Simulation summary

compound & symmetry & functional & unit cell volume (Z = 1) [Å³] & volume per atom [Å³] \\
\hline
Sr3Hf3In2C2 & P-4m2 & r2SCAN & 232.1 & 23.21 \\